Calculations on In2PH4I3 [#156] with DD-r2SCANH with spin-orbit coupling yield a bandgap difference (lowest direct − fundamental, DD-r2SCANH) of 0.29 eV.
Calculations on TiHgAg2S4 [#82] with hybrid DFT (HSE06) yield a theoretical energy gap of 1.66 eV.
Calculations on HfSiC2 [#160] (biaxially strained by -2.4% in the (0001) plane) with DFT-PBEsol (remark: doubtful) yield an electron effective mass m* of 0.61 m0.
Calculations on ZnCd2Te3 [#9] with r2SCAN+rVV10 yield an E_f of -0.52 eV per atom.
Calculations on CuAu-ordered Ga2PAs [#115] with DFT-PBEsol yield a single-crystal elastic constant C13 of 55.12 GPa, a single-crystal elastic constant C33 of 122.1 GPa, a single-crystal elastic constant C44 of 60.48 GPa, a ν_VRH of 0.244, an estimated Vickers hardness (empirical correlation) of 7.223 GPa and a longitudinal wave velocity of the polycrystalline aggregate of 5.441 km/s.
With DFT (r2SCAN), we obtain for GaLiCs2F6 [#164] an E_f of -3.08 eV per atom.
With r2SCAN+U, we obtain for HfCrF6 [#139] a density of 4.14 g/cc and an energy above the lowest-energy combination of other phases of 34 meV/atom.
With LDA (VWN)+SOC, we obtain for cubic lutetium dihydride (+2.25% biaxial strain in (001), no Poisson relaxation) a density of states N(E) averaged over approximately EF ± 0.2 eV of 0.205 states/eV per atom and a mean Fermi speed of 6.871 10⁵ m/s.